DFT results

TaAu2 in I4/mmm by r²SCAN -> conventional cell volume 104.5 Å³, number of atoms in the cell 6
KNaTeBr6 in P312 by DFT-LDA -> conventional cell volume 291.8 Å³, number of formula units Z 1
Cu3Ge in Pm-3m by PET-OMAD-S (machine-learned potential) -> conventional cell volume 48.91 Å³, number of formula units Z 1, volume per atom 12.23 Å³
ZrAuGa in P63/mmc by DFT-LDA -> conventional cell volume (Z = 2) 103.9 Å³
ordered SrHf0.5Ti0.5O3 in P4/mbm by SevenNet-l3i5 (machine-learned potential) -> conventional cell volume (20 atoms) 261.3 Å³, volume per atom 13.06 Å³
MgK2ZnH2F4 in I4/mmm by r2SCAN+D4 -> conventional cell volume 257.7 Å³, number of formula units Z 2
double perovskite Ba2DySbO6 by MS1 -> conventional cell volume 609.0 Å³, number of atoms in the cell 40, volume per atom 15.22 Å³
HgGaSbTe in R3m by SevenNet-l3i5 (machine-learned potential) -> conventional cell volume (hexagonal axes, Z = 3) 398.2 Å³
NbW3Mo6 in P21/m by GGA-PBEsol -> conventional cell volume (20 atoms) 312.5 Å³
LiMg2Pd5B2 in P4/mbm by r²SCAN -> conventional cell volume (20 atoms) 263.6 Å³
1T-VS2 in P-3m1 by HSE06+D3(BJ) -> conventional cell volume (Z = 1) 49.45 Å³
Sc4Mn4PbSi3 in I4mm by r2SCAN+rVV10 -> conventional cell volume (24 atoms) 435.8 Å³
In3Ga3PAs5 in R3 by GGA-PBEsol -> conventional cell volume (hexagonal axes) 898.0 Å³, number of formula units Z 3
Rh3Co4Ni in Pm by GGA-PBEsol -> conventional cell volume 93.92 Å³, number of formula units Z 1
La4Se3SAt4 in Cm by PET-MAD-S 1.6+D3(BJ) (machine-learned potential) -> conventional cell volume 911.9 Å³, number of formula units Z 2
RhCd2 in P4/mmm by HSE03 -> conventional cell volume 62.80 Å³, number of formula units Z 1
Fe2RhO4 in Fd-3m by PBE+U -> conventional cell volume (Z = 8) 655.2 Å³
NaV(SO4)F2 in P21/c by r2SCAN+U -> conventional cell volume 466.9 Å³, number of atoms in the cell 36
Lu3GeV7WO24 in P1 by HSE -> conventional cell volume (36 atoms) 419.0 Å³
Au3Sb in Pm-3m by revTPSS -> conventional cell volume 75.09 Å³, number of atoms in the cell 4
SrAg2GeSe4 in I222 by r2SCAN+rVV10 -> conventional cell volume 401.8 Å³, number of atoms in the cell 16
InSn3Se4 in P4/mmm by GGA-PBEsol -> conventional cell volume 207.3 Å³, number of formula units Z 1, volume per atom 25.92 Å³
Na3Mo4O13 in Fmm2 by r²SCAN -> conventional cell volume (Z = 4) 973.6 Å³, volume per atom 12.17 Å³
AuSiAs in R3m by r2SCAN+D4 -> conventional cell volume (hexagonal axes) 201.0 Å³, number of formula units Z 3, volume per atom 22.33 Å³
HfN in P63/mmc by PET-OMAD-S (machine-learned potential) -> conventional cell volume (Z = 2) 45.37 Å³
NaCl-type PrO by r²SCAN -> conventional cell volume (Z = 4) 131.7 Å³
MgF2 in C2/m by r2SCAN+rVV10 -> conventional cell volume (Z = 52) 1980 Å³, volume per atom 12.69 Å³
Al3B2P3As2 in R3m by MACE-MPA-0 (machine-learned potential) -> conventional cell volume (hexagonal axes, 30 atoms) 541.7 Å³, volume per atom 18.06 Å³
Ir6Zn3ZrAl2 in Immm by GGA-PBEsol -> conventional cell volume (Z = 2) 336.5 Å³
CoAl in P213 by GGA-PBEsol -> conventional cell volume (8 atoms) 93.86 Å³
PtGaGe in F-43m by r²SCAN -> conventional cell volume 212.5 Å³, number of formula units Z 4
KNa2BiBr6 in R3 by r2SCAN+rVV10 -> conventional cell volume (hexagonal axes, 30 atoms) 983.4 Å³